DFT results

Mg2GeO4 [Fd-3m]
functional: DFT-r2SCAN
unit cell volume (Z = 8): 559.8 Å³

In₄AlP₄Sb [R3m]
functional: DFT-PBEsol
unit cell volume (hexagonal axes): 780.2 Å³
number of formula units Z: 3